First-principles data

Crystal, Symmetry, Method, Interband ε2 at 0.5 eV, Interband ε2 at 0.75 eV, Interband ε2 at 1 eV, Interband ε2 at 1.25 eV, Interband ε2 at 1.5 eV, Interband ε2 at 2 eV
Sc2MgRh, Fm-3m, DFT (r2SCAN), 40, 36, 21, 16, 10, 10